Simulation summary

Task: estimate the DFT-PBEsol result for the (104) surface of Ni5Pd2Cu [P4/mmm].
Answer: specific surface energy 1.9 J/m²

Q: What does DFT-r2SCAN give for Cs3La2YO6 [C2/m, no. 12]?
A: The energy above hull (E_hull) is 9 meV atom⁻¹, the E_coh per atom is 5.41 eV per atom and the calculated density is 5.88 g/cm^3.

Q: What does DFT-r2SCAN give for Y6Ni2Ir [Immm, no. 71]?
A: The optical reflectivity R at 450 nm is 51 %, the optical reflectivity R at 550 nm is 55 %, the optical reflectivity R at 633 nm is 55 % and the optical reflectivity R at 650 nm is 55 %.

Task: estimate the DFT-r2SCAN result for AlNbO4 [P2/c, no. 13] (-1% biaxial strain in the (100) plane).
Answer: elastic strain energy 1.873 meV atom⁻¹ and direction-averaged in-plane stress σip (positive for tension) -2.966 GPa

Q: What does DFT-r2SCAN give for Cu2Cr3HfS8 [Pmna, no. 53] (at 600 K) (remark: metallic, and in good metals electrons carry most of the heat; the lattice part leaves out scattering by electrons, so may be too high)?
A: The lattice thermal conductivity κL of an individual 100 nm crystallite along the a axis is 2.1 W/mK, the grain-interior phonon thermal conductivity parallel to b at 100 nm grain size is 1.7 W/mK and the κL ∥ c (within one 100 nm grain) is 1.9 W/mK.

Q: What does r²SCAN+SOC give for LaNiRuP2 [I-4m2, no. 119]?
A: The orbital magnetic moment of ruthenium with spins along c is -0.015 Bohr magnetons, the orbital magnetic moment of phosphorus with spins along c is 0.002 Bohr magnetons, the La orbital moment for magnetization along the a axis is 0.000 Bohr magnetons and the Ni orbital moment for magnetization along the a axis is 0.005 Bohr magnetons.

Task: estimate the r²SCAN with HSE06 band edges result for substitutional phosphorus on the silicon site in CaMg3SiN4 [I41/a, no. 88].
Answer: zero-phonon line (ZPL) for hole capture at q = 0 3.50 eV, Franck-Condon shift dFC for capture of a hole by a center of charge 0 1.05 eV, mean phonon energy Eph for capture of a hole by the 0 charge state 60 meV, lower limit on the Huang–Rhys factor for hole capture by a center of charge 0 17.5, classical nonradiative hole-trapping barrier (defect charge 0 before capture) 1.43 eV and photoluminescence peak energy for radiative recombination of a valence-band hole with the defect in charge state 0 2.45 eV

Q: What does r²SCAN+U give for Ca2NiIrO6 [P21/c]?
A: The C46 is 1.7 GPa.